First-principles data

1. ZrNi$_{5}$Zn$_{7}$ (No. 44): r2SCAN meta-GGA hull distance 32 meV per atom, atomization energy per atom 3.28 eV per atom, density of states at the Fermi level 0.54 per eV per atom, γ$_{band}$ 16.6 mJ/(mol K²), calculated density 8.24 g/cm^3
2. NaW$_{7}$O$_{17}$(PO$_{4}$)$_{2}$ (No. 1): r2SCAN+U hull distance 0.0 meV per atom, density of states at the Fermi level 0.08 per eV per atom, γ$_{band}$ 6.3 mJ/(mol K²), calculated density 6.23 g/cm^3, D(E$_{F}$) with spin-orbit interaction 0.08 per eV per atom
3. Y$_{4}$CuSeS$_{2}$ (No. 10): r2SCAN meta-GGA hull distance 43 meV per atom, atomization energy per atom 5.28 eV per atom, density of states at the Fermi level 0.60 per eV per atom, γ$_{band}$ 11.36 mJ/(mol K²), calculated density 5.21 g/cm^3
4. Rh$_{2}$CdIn (No. 225): r2SCAN meta-GGA hull distance 0.0 meV per atom, atomization energy per atom 3.97 eV per atom, density of states at the Fermi level 0.37 per eV per atom, γ$_{band}$ 3.48 mJ/(mol K²), calculated density 11.04 g/cm^3
5. Sc$_{3}$Pd$_{4}$ (No. 148): r2SCAN meta-GGA hull distance 0.0 meV per atom, atomization energy per atom 4.99 eV per atom, density of states at the Fermi level 0.48 per eV per atom, γ$_{band}$ 7.98 mJ/(mol K²), calculated density 7.63 g/cm^3
6. Cu$_{8}$Zn$_{2}$Ge (No. 12): r2SCAN meta-GGA hull distance 16 meV per atom, atomization energy per atom 3.49 eV per atom, density of states at the Fermi level 0.26 per eV per atom, γ$_{band}$ 6.8 mJ/(mol K²), calculated density 8.87 g/cm^3
7. Sr2InBiAs (strontium indium bismuth arsenide) (P21/m): r2SCAN+rVV10 hull distance 46 meV per atom, atomization energy per atom 3.39 eV per atom, density of states at the Fermi level 0.19 per eV per atom, γ$_{band}$ 2.20 mJ/(mol K²), calculated density 6.08 g/cm^3, SOC-corrected formation energy -0.958 eV per atom
8. Ca2Rh5Si4 (Fmmm): r2SCAN meta-GGA hull distance 80 meV per atom, atomization energy per atom 5.49 eV per atom, density of states at the Fermi level 0.44 per eV per atom, γ$_{band}$ 11.6 mJ/(mol K²), calculated density 6.27 g/cm^3
9. La$_{3}$Ga$_{11}$ (No. 71): r2SCAN meta-GGA hull distance 32 meV per atom, atomization energy per atom 3.64 eV per atom, density of states at the Fermi level 0.27 per eV per atom, γ$_{band}$ 8.8 mJ/(mol K²), calculated density 6.82 g/cm^3
10. VCrIr$_{2}$ (No. 123): r2SCAN meta-GGA hull distance 18 meV per atom, atomization energy per atom 6.01 eV per atom, density of states at the Fermi level 0.62 per eV per atom, γ$_{band}$ 5.80 mJ/(mol K²), calculated density 14.86 g/cm^3, SOC-corrected formation energy -0.410 eV per atom
11. HfTaNbIr (No. 216): r2SCAN meta-GGA hull distance 90 meV per atom, atomization energy per atom 7.45 eV per atom, density of states at the Fermi level 0.86 per eV per atom, γ$_{band}$ 8.12 mJ/(mol K²), calculated density 15.51 g/cm^3, SOC-corrected formation energy -0.497 eV per atom
12. Ca2IrO4 (P-62m): r2SCAN meta-GGA hull distance 44 meV per atom, atomization energy per atom 5.48 eV per atom, density of states at the Fermi level 0.18 per eV per atom, γ$_{band}$ 3.01 mJ/(mol K²), calculated density 6.65 g/cm^3, SOC-corrected formation energy -2.259 eV per atom